Computed values

Crystal  Space group  Case  Functional  Remark  Result
SrCuSn2  Cmcm  -  r²SCAN  -  E_f -0.47 eV per atom
gallium mononitride  -  substitutional Hf on the Ga site  r²SCAN with HSE06 band edges  further charges may be stable  charge-state transition level (0/1+) referenced to the VBM 3.17 eV; charge-state transition level (0/1+) under the CBM 0.03 eV
AuGaSn  P4/nmm  -  HSE06  -  calculated band gap 0.00 eV
Al₂Zn₂Se₅  C2  -  r²SCAN  -  net spin moment 0.00 μ_B/atom